First-principles data

Compound & Functional & Remark & Result \\
\hline
Ca$_{16.6}$O$_{55.7}$Al$_{18}$Ba$_3$Y$_{1.5}$B$_{3.2}$Mg$_2$ glass & r²SCAN+rVV10 & a learned potential made the glass & minimum thermal conductivity κ$_{min}$ at room temperature from the Cahill model 1.0 W/m-K; glass-limit thermal conductivity from Cahill's formula for T ≫ Θ$_D$ 1.2 W/m-K; longitudinal speed of sound 5.97 km/s; transverse acoustic velocity 3.19 km/s \\
amorphous Al55Hf34Mg11 oxynitride with 5% N & r2SCAN & a learned potential made the glass & static dielectric constant 13.491 \\